Simulation summary

| compound | symmetry | system | functional | remark | result |
|---|---|---|---|---|---|
| MoReS4 | Pm | atomically thin sheet, layer number N = 1 | optPBE-vdW | - | surface ionization energy 4.88 eV |
| Sn(S1−xTex)2 (x = 0.1295) | P-3m1 | random-alloy phase | r²SCAN+rVV10 | - | formation energy -0.45 eV/atom |
| ZrO2–Ni3Cu interface | - | - | r²SCAN with HSE06 band edges | a learned potential made the glass; doubtful | hole barrier 3.618 eV |
| Ni4SiGe | Pmn21 | - | SevenNet-0 (machine-learned potential) | - | volume 11.4 Å³/atom |
| La2Ni4AuGe3 | P-4m2 | - | r²SCAN | - | field gradient Vzz (La) -2.83 ×10²¹ V/m²; field gradient's asymmetry (La) 0.47; quadrupole coupling size (La) 14.1 MHz; highest NQR line (La) 2.96 MHz |
| Pb5Se4Te | Immm | - | r²SCAN | - | theoretical smallest direct gap 0.632 eV |
| triplite manganese(II) phosphate fluoride | - | - | r²SCAN+U | - | vibrational free energy (50 K) 76 meV/atom; vibrational free energy (100 K) 74 meV/atom; vibrational free energy (200 K) 65 meV/atom; vibrational free energy (298 K) 48 meV/atom; vibrational free energy (600 K) -39 meV/atom; vibrational free energy (1000 K) -207 meV/atom |
| Al4SnO7 | Pmn2_1 | - | r²SCAN | - | rms displacement at 298 K (O, a) 0.092 Å; rms displacement at 298 K (O, b) 0.096 Å; rms displacement at 298 K (O, c) 0.096 Å |
| MgZn12 | I4/mmm | - | r²SCAN | - | field gradient Vzz (Mg) 0.01 ×10²¹ V/m² |
| V2GeC | P63/mmc | no spin | r²SCAN | - | volume 11.7 Å³/atom |
| CuSb2Xe4F20 | I-4 | - | r²SCAN+rVV10 | - | volume 17.6 Å³/atom |
| VNbC2 | R-3m | - | r²SCAN-L | - | density of states within about 0.2 eV of the Fermi level 0.460 states/eV per atom; mean Fermi velocity 4.584 10⁵ m/s |